Simulation summary

## Li2PbPuS4 (space group P2/m)
r2SCAN meta-GGA results
E_form: -1.38 eV atom⁻¹

## Hg2GeTe4 (space group I-4)
WC results
remark: doubtful: it includes the strain energy of another functional's geometry
E_form: -0.09 eV atom⁻¹

## BaSrMgP₂ (space group Cmc2₁)
r2SCAN+rVV10 results
E_form: -1.20 eV atom⁻¹

## CdGePAs (space group I2₁2₁2₁)
r2SCAN meta-GGA results
E_form: -0.15 eV atom⁻¹

## SiTe₂ (space group I4/mcm)
DFT (PBEsol) results
E_form: 0.26 eV atom⁻¹

## MnRh₆Pt (space group P4/mmm)
r2SCAN meta-GGA results
E_form: -0.11 eV atom⁻¹

## Li₂Ba₂O₃ (space group I4/mmm)
r2SCAN meta-GGA results
E_form: -2.22 eV atom⁻¹

## Ba₃SrCu₂ (space group C2/m)
r2SCAN+rVV10 results
E_form: 0.00 eV atom⁻¹

## Y₂CuZn₇ (space group P4̄m2)
r2SCAN meta-GGA results
E_form: -0.33 eV atom⁻¹

## Rb2MgH4 (space group I4/mmm)
DFT (PBEsol) results
E_form: -0.27 eV atom⁻¹

## Cs₂Ag₂Se₃ (space group C2/c)
r2SCAN+rVV10 results
E_form: -0.71 eV atom⁻¹

## NbPt (space group P2/m)
MACE-MPA-0 (machine-learned potential) results
E_form: -0.64 eV atom⁻¹